{"formula": "Ba3Al10GeO20", "sg": "C2/m", "xc": "DFT-r2SCAN", "electron effective mass m* [m0]": 0.43}